Simulation summary

DFT-PBEsol run on TiMoN2O2 in C2/m, No. 12, (010)-plane biaxial strain: -0.5% finished: distance from oxygen to the furthest atom in its first coordination sphere = 1.916 Å, relative change in the (010) interplanar spacing = 0.306 %